crystal; space group; theory; result
Li2GeN2; P21/c; r2SCAN; "unit cell volume 200.4 Å³; number of formula units Z 4"
Heusler GaMn2V; Fm-3m, no. 225; HSE06; "conventional cell volume 241.1 Å³; number of formula units Z 4"
Fe3Gd2Ni7; C2/m, no. 12; r2SCAN; "unit cell volume 335.0 Å³; number of formula units Z 2; volume per atom 13.96 Å³"
C15 V2Zr; -; WC; "volume of the conventional unit cell 384.0 Å³; number of atoms in the cell 24"